| Crystal | Symmetry | Method | Remark | Result |
|---|---|---|---|---|
| monoclinic Y$_{4}$Ta$_{12}$O$_{35}$S | Cm, monoclinic | r2SCANh | - | net magnetic moment 0.00 μB/formula unit |
| rhombohedral FeIr$_{3}$Sn$_{4}$ | R3, rhombohedral | BLYP | not the ground state | net moment 1.31 μB/formula unit |
| orthorhombic perovskite CaTiO$_{3}$ | - | PBE0 | - | total magnetic moment per formula unit 0.00 μB |
| rhombohedral AgAsSe$_{2}$ | R-3m, rhombohedral | hybrid DFT (HSE06) | - | net magnetic moment 0.00 μB per formula unit |